Computed values

formula & space group & method & remark & result \\
\hline
cubic mercury iron aluminum oxide HgFeAl₄O₈ & #216 & PBEsol & - & cell volume (56 atoms) 574.8 Å³ \\
tetragonal ordered Hf₀.₅Zr₀.₅CuSn₂ & #99 & PET-OMat-S (machine-learned potential) & - & cell volume (8 atoms) 161.7 Å³ \\
MnVF4 & P2 & r²SCAN+U & - & cell volume 226.8 Å³; number of atoms in the cell 18 \\
cubic MoRhCoCu intermetallic & #216 & r2SCAN & not the ground state & cell volume 209.2 Å³; number of atoms in the cell 16; volume per atom 13.07 Å³ \\
cubic Cu₇Ag intermetallic & #225 & HSE06 & - & cell volume (32 atoms) 408.4 Å³ \\
cubic Mg₂LuAg intermetallic & #216 & optPBE-vdW & - & cell volume 347.5 Å³; number of atoms in the cell 16 \\
Ba2NiF6 & P-3m1 & HSE06 & - & cell volume (Z = 1) 130.7 Å³ \\
rhombohedral ordered TlGaSe₁.₅Te₀.₅ & #160 & rVV10 & - & cell volume (hexagonal axes, 24 atoms) 728.1 Å³; volume per atom 30.34 Å³ \\